Calculated properties

trigonal PdNiMnO$_{6}$ (P312) was studied in GGA-PBEsol, where its electron effective mass m* equals 0.99 mₑ. Mg3Zn3S2Se2Te2 (P1) was studied in r2SCAN meta-GGA, where its electron effective mass m* equals 0.19 mₑ. Within AM05, tetragonal SnCd$_{3}$Se$_{4}$ (I$\bar{4}$2m) is found to have an electron effective mass m* of 0.32 mₑ. Within r2SCAN meta-GGA, monoclinic KB$_{21}$H$_{18}$ (C2) is found to have an electron effective mass m* of 3.80 mₑ. Within r2SCAN meta-GGA, hexagonal SiO$_{2}$ (silicon(IV) oxide) (P6$_{5}$22) is found to have an electron effective mass m* of 0.63 mₑ. Experiment gives SiO2 (amorphous) an electron mass of 0.5 m_e (film, tunnelling effective mass, thermally grown thin oxide, Fowler-Nordheim tunnelling). tetragonal Bi$_{2}$PdRuZr$_{2}$ (I$\bar{4}$2d) was studied in r2SCAN meta-GGA, where its electron effective mass m* equals 0.80 mₑ. Sr2AuN (R3m) was studied in GGA-PBEsol (remark: doubtful), where its electron effective mass m* equals 0.21 mₑ. Within r²SCAN+U, Li3Cr2TiO6 (P-1) is found to have an electron effective mass m* of 2.20 mₑ. Within GGA-PBEsol, triclinic AlPOSe$_{3}$ (P1) (remark: doubtful) is found to have an electron effective mass m* of 1.09 mₑ. monoclinic PuLiRbCl$_{5}$ (C2/c) was studied in r²SCAN+rVV10, where its electron effective mass m* equals 24.00 mₑ. Within r2SCAN meta-GGA, Pb2OClF (Cmme) is found to have an electron effective mass m* of 0.39 mₑ. C6H5O3PSn (Cc) was studied in r²SCAN+rVV10, where its electron effective mass m* equals 2.50 mₑ.